vacancy-ordered double perovskite Cs$_{2}$PtI$_{6}$ by r²SCAN+rVV10 => volume of the conventional unit cell (36 atoms) 1454 Å³